Simulation summary

| formula | case | functional | remark | result |
|---|---|---|---|---|
| glassy Al₅₀N₅₀ | fluorine interstitial defect | DFT-HSE06 | this method failed its lab check in oxides; a learned potential made the glass; the carrier often lies away from the defect | standard deviation over sites of the transition level above valence band (0/-1) 0.18 eV |
| amorphous ZnSnO3 | P on Sn's site | DFT-HSE06 | this method failed its lab check; a learned potential made the glass; often metastable; the carrier often lies away from the defect | standard deviation over sites of the transition level above valence band (+1/-1) 0.20 eV |
| amorphous La2O3 | interstitial Pt | DFT-HSE06 | this method failed its lab check; a learned potential made the glass | standard deviation over sites of the transition level above valence band (+2/0) 0.17 eV |
| amorphous Al2O3 | Mg on Al's site | DFT-HSE06 | this method failed its lab check; a learned potential made the glass; the carrier often lies away from the defect | standard deviation over sites of the transition level above valence band (0/-1) 0.27 eV |
| glassy O₆₆.₆₇Si₃₃.₃₃ | indium replacing silicon | DFT-HSE06 | this method failed its lab check; a learned potential made the glass; HSE06 spreads holes too much in silica; often metastable | standard deviation over sites of the transition level above valence band (-1/-2) 0.36 eV |
| amorphous Si3N4 | interstitial Cl | DFT-HSE06 | this method failed its lab check in oxides; a learned potential made the glass | standard deviation over sites of the transition level above valence band (+1/0) 0.88 eV; standard deviation over sites of the transition level above valence band (0/-1) 0.33 eV; standard deviation over sites of the transition level above valence band (+1/-1) 0.53 eV |